Calculated properties

CdZnO2 (space group P3m1) | r2SCAN | mean Bader charge (Cd): 1.26 e | mean Bader charge (Zn): 1.25 e | mean Bader charge (O): -1.26 e
ordered Mg$_{0.5}$Zn$_{0.5}$S (space group P-4m2) | HSE06 | theoretical least direct gap: 3.76 eV | density: 2.99 g/cm³ | energy above competing phases: 22 meV/atom
AgPt$_4$ (space group I4/m), (110) facet | r2SCAN | work function: 4.8 eV
MnCaF$_6$ (space group R-3) | r²SCAN+U | energy above hull: 0.0 meV/atom | density: 3.13 g/cm³; vs expt.: density = 3.07 g/cm³ (LiSbF6 type, powder, X-ray density)
Sr$_3$BCNCl$_2$ (space group Pnma), absolute temperature 600 K | r2SCAN | frequency below which heat is carried (50%): 69 cm-1 | frequency below which heat is carried (90%): 223 cm-1
tetragonal ZnSiAs$_2$(100) on a hexagonal CuAlO$_2$(10-10) substrate | r²SCAN+rVV10 with HSE06 band edges | valence offset (film less substrate): 1.24 eV | conduction offset (film less substrate): -0.57 eV
MoSrN$_3$ (space group P1) | r2SCAN | hole mass (at 19° from the normal to the bc plane): 1.1 m_e | hole mass (at 6° from [1−1−1]): 1.5 m_e | hole mass (at 3° from [01−1]): 34 m_e
Sn3Ge2Si7 (space group Cm), +1.2% uniaxial strain along [001] | PET-OMat-S (machine-learned potential) | energy relative to the unstrained cell: 0.736 meV/atom | uniaxial stress, positive in tension: 0.856 GPa
ZnAu$_3$Ca$_2$ (space group Pmm2) | r2SCAN | electrons per atom (filled shells, Au 5d): 9.8 | band centre from the Fermi level (filled shells, Au 5d): -4.68 eV | electrons per atom (filled shells, Zn 3d): 10 | band centre from the Fermi level (filled shells, Zn 3d): -7.57 eV
olivine lithium cobalt arsenate, absolute temperature 300 K | r²SCAN+U | median free path (heat carriers): 13 nm | median speed (heat carriers): 2.9 km/s | median lifetime (heat carriers): 3.9 ps
Ag(111) bonded to AlF$_3$(01−12) (rhombohedral trifluoride structure) | r²SCAN+rVV10 with HSE06 band edges | electron barrier: 1.85 eV
AlLiCa (space group P-62m) | PBEsol | theoretical band gap: 0.0 eV